Simulation summary

Crystal, Symmetry, Functional, Result
antifluorite potassium hexachlororhenate, Fm-3m, HSE06, volume of the conventional unit cell (Z = 4) 1002 Å³
Cu3CdZn2Te6, P3m1, MACE-MPA-0 (machine-learned potential), cell volume 350.0 Å³; number of atoms in the cell 12
K3Lu3Se2S4, C2/m, PET-MAD-S 1.6 (machine-learned potential), cell volume (24 atoms) 623.3 Å³
Sc3CoPt2, P4/mmm, PBEsol, unit-cell volume 98.87 Å³; number of formula units Z 1; volume per atom 16.48 Å³
YSc6InN8, C2/m, SevenNet-0 (machine-learned potential), conventional cell volume (Z = 2) 387.8 Å³; volume per atom 12.12 Å³
Rh3GeBi2, Cmc21, PBEsol, unit cell volume (Z = 4) 446.5 Å³
GaAlP2, P-4m2, PBE, cell volume 83.63 Å³; number of formula units Z 1
corundum-type Co4Nb2O9, -, RPBE, unit cell volume 337.8 Å³; number of atoms in the cell 30
LiTe2S, Cm, PET-MAD-S 1.6 (machine-learned potential), unit-cell volume (8 atoms) 213.4 Å³
LiYS2, R-3m, LDA, "unit cell volume (hexagonal axes, 12 atoms) 227.8 Å³"
Ni12IrPt3, P4/mmm, r2SCAN, unit cell volume 189.4 Å³; number of formula units Z 1
LaRu2As2, I4/mmm, optB88-vdW, volume of the conventional unit cell (Z = 2) 195.8 Å³
Ca2Pd6Sn, P-3m1, r2SCAN, cell volume V (9 atoms) 170.6 Å³
BiSbO4, P-4m2, MACE-MPA-0 (machine-learned potential), unit cell volume 77.74 Å³; number of atoms in the cell 6
CrMn3Te4, C2/m, MACE-MPA-0 (machine-learned potential), conventional cell volume (16 atoms) 377.8 Å³
hafnium silicate (HfSiO4), Cmmm, vdW-DF-cx, volume of the unit cell 123.0 Å³; number of formula units Z 2